DFT results

Q: What does r2SCAN give for Zr3FeIr2ZnAl2 (Amm2)?
A: The magnetic moment is 0.00 μB per formula unit.

Q: What does r2SCAN+D3 give for La2CuI2 (R-3m)?
A: The magnetic moment is 0.99 μB per formula unit.

Task: estimate the r2SCAN result for Sr4SnSe2S3 (Imm2).
Answer: magnetic moment 0.00 μB per formula unit

Task: estimate the r2SCAN result for TiV2MoC4 (P3m1).
Answer: magnetic moment 0.00 μB per formula unit

Q: What does r2SCAN+rVV10 give for CoAsTe (Pbca)?
A: The magnetic moment is 0.00 μB per formula unit.

Q: What does r2SCAN give for Be15AlSb5O28 (R3m)?
A: The magnetic moment is 0.00 μB per formula unit.

Q: What does r2SCAN give for LiAgMnTe2 (P-42m)?
A: The magnetic moment is 0.00 μB per formula unit.

Task: estimate the r2SCAN result for NbRe2Se2Te4 (P3m1) (remark: another spin order may be lower).
Answer: magnetic moment 2.40 μB per formula unit